DFT results

1. K2P4S11 (C2): r2SCAN+rVV10 cell volume 825.2 Å³, number of atoms in the cell 34, volume per atom 24.27 Å³
2. MnCo10Ni (Pmm2): MEAM (force field) cell volume 133.0 Å³, number of atoms in the cell 12
3. FeNi (Pm3̄m, No. 221): DFT-PBEsol cell volume 22.11 Å³, number of atoms in the cell 2, volume per atom 11.05 Å³
4. BiAsTe3 (R3m): r2SCAN+rVV10 cell volume (hexagonal axes, Z = 3) 473.2 Å³